First-principles data

According to HSE06, CuGeAsTe (R3m, rhombohedral) (temperature: 300) has a Γ_4ph/Γ_total of heat-carrying modes (300 K, BTE, HSE06) of 12.0 % and a phonon mean free path at which the normalized cumulative κL reaches 0.5 (BTE with HSE06, T = 300 K) of 60.2 nm. At the HSE06 level, AgBe3AlO5 (R3m, rhombohedral) (temperature: 300) shows a Γ_4ph/Γ_total of heat-carrying modes (300 K, BTE, HSE06) of 6.0 % and a phonon mean free path at which the normalized cumulative κL reaches 0.5 (BTE with HSE06, T = 300 K) of 37.1 nm.